DFT results

CeZnAsN [R-3m] / r²SCAN / volume of the unit cell (hexagonal axes) 436.8 Å³ / number of formula units Z 6
Ti5P3 [P63/mcm] / r²SCAN / volume of the unit cell 231.2 Å³ / number of atoms in the cell 16
monoclinic Sn2GeSi [No. 12] / r²SCAN / volume of the unit cell 442.3 Å³ / number of formula units Z 4
rhombohedral Ta3Nb2C5 [No. 166] / r²SCAN / volume of the unit cell (hexagonal axes) 338.0 Å³ / number of atoms in the cell 30 / volume per atom 11.27 Å³
orthorhombic CsMgAgS2 [No. 67] / HSE06 / volume of the unit cell 565.9 Å³ / number of atoms in the cell 20
tetragonal CoRu2Ni2 [No. 107] / PBEsol / volume of the unit cell (Z = 2) 116.0 Å³
monoclinic Cd3Au3Ag2 [No. 12] / HSE12s / volume of the unit cell 298.5 Å³ / number of atoms in the cell 16
Li9Mn4Ti3O16 [P1] / r²SCAN / volume of the unit cell (32 atoms) 282.2 Å³
Bi3AsO6 [P21] / r²SCAN / volume of the unit cell (Z = 2) 334.6 Å³ / volume per atom 16.73 Å³
monoclinic MgSn2Cl6 [No. 12] / rev-vdW-DF2 / volume of the unit cell (Z = 2) 476.3 Å³
tetragonal PdPb2 [No. 140] / PET-OMat-S (machine-learned potential) / volume of the unit cell (12 atoms) 293.9 Å³ / volume per atom 24.49 Å³
rhombohedral Ba2STe [No. 166] / SOGGA / volume of the unit cell (hexagonal axes, 12 atoms) 432.2 Å³